Compound & Space group & Case & Functional & Remark & Result & experimental value \\
\hline
PdPtBr6 & P-31m & - & r2SCAN+rVV10 shifted to the HSE06 gap & - & refractive index in the long-wavelength limit 2.54; high-frequency relative permittivity 6.47; RI at 589 nm 2.47; birefringence in the long-wavelength limit 0.248; Δn at 589 nm 0.914; optical absorption edge at 1 μm⁻¹ (direct transitions only) 1.87 eV & - \\
TaSb2 & C2/m & - & HSE06 + spin-orbit coupling & - & undoped electrical conductivity normalised by relaxation time τ (third principal axis, 300 K) 12 ×10¹⁸ per Ω m s; undoped electrical conductivity normalised by relaxation time τ (third principal axis, 600 K) 18 ×10¹⁸ per Ω m s; undoped electrical conductivity normalised by relaxation time τ (third principal axis, 900 K) 24 ×10¹⁸ per Ω m s & - \\
Hf(0001) on BeO(10−10) (wurtzite structure) & - & - & r2SCAN+rVV10 & this method failed a lab check: a work of adhesion's change between two substrates & work of separation 1.21 J m-2; effective work of adhesion min(W_sep, 2γ_metal) 1.21 J m-2; contact angle (CA) 116 ° & - \\
amorphous TiO2 & - & Sc on Ti's site & HSE06 & this method missed its lab check; a learned potential made the glass; only 3 of 6 sites gave a value & standard deviation of the vertical 0 → -1 trap level above the valence band edge, taken over sites 0.45 eV & - \\
(102)-oriented CdIn2GeAs4 surface & I-4 & - & r2SCAN+rVV10 & - & E_surf 0.68 J m-2 & - \\
T′-Eu2CuO4 & - & - & r2SCAN & - & energy above the convex hull 0.0 meV per atom; crystal binding energy relative to isolated atoms 5.28 eV/atom; crystallographic density D_x 7.95 g/cm3 & - \\
La2Y3Rh2 & C2/m & - & r2SCAN & - & electric field gradient V_zz at La -5.03 ×10²¹ V/m²; La-site field-gradient asymmetry parameter 0.08; magnitude of C_Q(La) 25.1 MHz; highest zero-field quadrupole resonance frequency of the La nuclei 5.36 MHz; electric field gradient V_zz at Rh -11.1 ×10²¹ V/m²; Rh-site field-gradient asymmetry parameter 0.51 & - \\
CuPt-ordered In0.5Ga0.5As & R3m & conduction electrons & r2SCAN + spin-orbit coupling & The undoped crystal's own electrons and holes change the coefficient by 10 μV/K or more up to 10¹⁸ per cm³ at 600 K and up to 10¹⁹ at 900 K, and the second set's often at heavier doping and lower temperature too. Those values hang on the gap, and on giving electrons and holes the same relaxation time. r2SCAN usually makes a gap too narrow. HSE06 gives these bands a gap of 0.38 eV & maximum PF/τ at room temperature 0.60 ×10¹⁰ W/(m K² s); maximum PF/τ at 600 K 2.7 ×10¹⁰ W/(m K² s); maximum PF/τ at 900 K 6.6 ×10¹⁰ W/(m K² s) & - \\
Zr4FeGa & P4/mcc & (110) surface, 13.7 Å film & HSE06 & - & theoretical bandgap 0.00 eV & - \\
MgGa4O7 & C2/c & - & r2SCAN & - & centroid of the Mg-projected phonon DOS 324 1/cm; centroid of the Ga-projected phonon DOS 251 1/cm; centroid of the O-projected phonon DOS 481 1/cm & - \\
Sb4Te3 & R-3m & - & r2SCAN+rVV10 & may be too low, without LO-TO splitting & highest lattice vibrational frequency 178 1/cm & - \\
monolayer α-In2Se3 (tetrahedral In down) on VTe2 & - & - & r2SCAN+rVV10 & - & unrelaxed interfacial cleavage energy 0.239 J m-2; monolayer–substrate separation 3.63 Å; contact work function 4.83 eV; vacuum level shift on adding the 2D layer 1.37 eV & - \\
1T-TiS2 & P-3m1 & - & r2SCAN+rVV10 & - & linear thermal expansion coefficient α_a at room temperature 17.1 ppm/K; axial thermal expansivity (1/b)(db/dT) at room temperature 17.1 ppm/K; coefficient of thermal expansion (CTE) in the c direction at room temperature 28.0 ppm/K & linear thermal expansion coefficient 9.6 10⁻⁶/K (C6, along a, 298 K, Ti1+xS2, x near 0), linear thermal expansion coefficient 19.4 10⁻⁶/K (C6 (CdI2 type), along c, 298 K, near-stoichiometric, slightly Ti-rich) \\
HfAlC2 & P4/mmm & - & LDA & - & heat of formation -0.07 eV/atom & - \\
Zn5GaAl2 & Immm & - & r2SCAN & - & width of the hyperbolic region 0.00 eV; mean imaginary part of the interband dielectric function from 800 to 2500 nm 86 & - \\
β-Mn3Al9Si & - & neutral V_Al defect, 12k position, fractional coordinates 0.2, 0.41, 0.56, Al-rich chemical potentials & r2SCAN & - & formation energy E_f 1.38 eV & - \\